DFT results

formula	symmetry	theory	plasma frequency [eV]	rms Fermi velocity [×10⁵ m/s]	resistivity times mean free path [×10⁻¹⁶ Ω m²]	lowest plasma frequency [eV]	highest plasma frequency [eV]	resistivity times mean free path along best axis [×10⁻¹⁶ Ω m²]
europium nickel antimonide EuNi2Sb2	I4/mmm	r2SCAN	3.92	4.74	15.7	3.89	3.97	15.6
ScCuIn5 intermetallic	P4/mmm	r2SCAN	5.45	8.03	14.3	5.26	5.54	14.2